First-principles data

[r²SCAN+rVV10] GaSnSe (R-3m), 119Sn Mössbauer spectroscopy: isomeric shift of Sn referred to CaSnO3 or SnO2 = 1.91 mm/s, electric quadrupole splitting at the tin nucleus = -0.05 mm/s
[r2SCAN] LaRu2SnP (P4/nmm), 119Sn Mössbauer spectrum: isomeric shift of Sn referred to CaSnO3 or SnO2 = 1.64 mm/s, electric quadrupole splitting at the tin nucleus = 1.02 mm/s, electric field gradient Vzz at Sn = -12.3 ×10²¹ V/m², electric field gradient asymmetry η at the tin nucleus = 0.00
[r²SCAN+rVV10] SnSeS (P6_3mc), 119Sn Mössbauer spectroscopy: isomeric shift of Sn referred to CaSnO3 or SnO2 = 1.23 mm/s, electric quadrupole splitting at the tin nucleus = -0.06 mm/s, electric field gradient Vzz at Sn = 0.68 ×10²¹ V/m², electric field gradient asymmetry η at the tin nucleus = 0.00
[r2SCAN] Ti4SnGeN2 (P-6m2), 119Sn Mössbauer spectroscopy: isomeric shift of Sn referred to CaSnO3 or SnO2 = 1.96 mm/s, electric quadrupole splitting at the tin nucleus = 2.17 mm/s, electric field gradient Vzz at Sn = -26.1 ×10²¹ V/m², electric field gradient asymmetry η at the tin nucleus = 0.00